| compound | space group | system | theory | remark | result |
|---|---|---|---|---|---|
| azurite (Cu3(CO3)2(OH)2) | - | - | r2SCAN | - | 11 component of the elastic stiffness tensor in Voigt notation 75.0 GPa; 12 component of the elastic stiffness tensor in Voigt notation 34.0 GPa; 13 component of the elastic stiffness tensor in Voigt notation 48.2 GPa; 22 component of the elastic stiffness tensor in Voigt notation 78.5 GPa; 23 component of the elastic stiffness tensor in Voigt notation 40.1 GPa; 33 component of the elastic stiffness tensor in Voigt notation 118 GPa |
| Al2GeTe | I-42d | +1.5% shear, axes [100] and [001] | r2SCAN | without LO-TO splitting | highest Γ-point phonon frequency 387 cm-1 |
| CaZnVF6 | P-31c | - | r²SCAN+U | - | mean atomic volume 13.2 Å3/atom |
| NbPd2Zn3 | P4/mmm | - | r2SCAN | - | position of the reflectivity dip 470 nm; reflectance at the dip minimum 47 % |